Simulation summary

[r²SCAN] ScFeC2 (P4/nmm, #129): formation energy = -0.29 eV/atom
[r²SCAN] Zn3Ge7P6 (P-4m2, #115): net magnetic moment μ = 0.00 μ_B/atom
[r²SCAN+D3(BJ)] TaW2ReSe8 (Pmm2, #25): net magnetic moment μ = 0.03 μ_B/atom
[r²SCAN] Lu2Ni3B6 (Cmmm, #65): B 2p electron count per atom (filled states) = 2.6, occupied B 2p band center relative to the Fermi level = -4.51 eV